DFT results

rhombohedral Ba2Mn2NpN6 [R-3m]
functional: DFT (r2SCAN)
energy above the hull (EAH): 40 meV per atom
cohesive energy of the solid: 4.87 eV per atom
DOS(E_F): 0.31 per eV per atom
Sommerfeld constant without mass enhancement: 8.1 mJ/(mol K²)
ρ_calc: 6.76 g/cc
spin-orbit-corrected formation energy per atom: -0.928 eV per atom

Ni2CuIn [I4/mmm]
functional: PBEsol+DMFT
coefficient of the T-linear term in the electronic heat capacity: 4.288 mJ/(mol K²)

tetragonal NiAu [P4/nmm], (001)-oriented surface, slab thickness = 20.8 Å
functional: PBEsol+DMFT
coefficient of the T-linear term in the electronic heat capacity: 18.190 mJ/(mol K²)

GaAl3N4 [Pm]
functional: PET-OMAD-S (machine-learned potential)
softest optical mode frequency at q = 0 (negative if unstable): 165.0 cm⁻¹
average linear thermal expansion coefficient at 300 K: 3.380 ×10⁻⁶ K⁻¹
Grüneisen constant γ at 300 K: 0.781
C_p(300 K): 128.48 J/(mol K)
entropy at 298.15 K: 95.36 J/(mol K)